RbAg₂FeV₂O₈ (space group P-3) by r²SCAN+U and HSE06 -> max. polar LO freq. 968 cm^-1